With PBEsol+DMFT, we obtain for hafnium niobium aluminum carbide (Hf2NbAlC4) in Pmmm, #47 an electronic specific heat coefficient of 2.568 mJ/(mol K²).
With r²SCAN, we obtain for RhPd3Pt3 intermetallic in R-3, #148 a hull distance of 24 meV per atom, an E_coh of 4.98 eV atom⁻¹, a DOS(E_F) of 1.17 per eV per atom, a bare Sommerfeld coefficient of 19.25 mJ/(mol K²), a crystal density of 15.95 g/cm³ and a formation energy E_f calculated with spin–orbit coupling (SOC) of -0.015 eV atom⁻¹.
With PBEsol+DMFT, we obtain for Fe6IrPtAl8 intermetallic in I4/mmm, #139 an electronic specific heat coefficient of 70.22 mJ/(mol K²).
With PET-MAD, harmonic, at constant volume, on a structure that the potential relaxed and DFT didn't, we obtain for zirconium silicide (ZrSi3) in Pmma, #51 a constant-volume heat capacity C_V at 298 K (MLIP, harmonic approximation) of 85.6 J/(mol K).
With PET-OMAD-S (machine-learned potential), we obtain for calcium bismuth oxide (CaBi2O6) in P-31m, #162 a lowest zone-centre optic mode frequency (negative when imaginary) of 72.45 cm-1, an average linear CTE at room temperature of 7.030 ×10⁻⁶ K⁻¹, a Grüneisen coefficient at a temperature of 300 K of 0.675, a heat capacity C_p at room temperature of 182.34 J/(mol K) and an entropy at 298.15 K of 205.56 J/(mol K).
Calculations on NiAg2Cu4 intermetallic in R3m, #160 with PBEsol+DMFT yield an electronic specific heat coefficient of 11.284 mJ/(mol K²).
Calculations on ZrRuSi in Pnma with r²SCAN yield a hull distance of 15 meV per atom, an E_coh of 6.54 eV atom⁻¹, a DOS(E_F) of 0.31 per eV per atom, a bare Sommerfeld coefficient of 2.19 mJ/(mol K²) and a crystal density of 7.57 g/cm³.
Calculations on 1:2 ordered perovskite barium magnesium niobate (Ba3MgNb2O9) with r²SCAN yield a C_V at 50 K of 56 J/(mol K), a C_V at 100 K of 142 J/(mol K), a C_V at 200 K of 252 J/(mol K), a C_V at 298 K of 303 J/(mol K), a C_V at 600 K of 352 J/(mol K) and a C_V at 1000 K of 366 J/(mol K).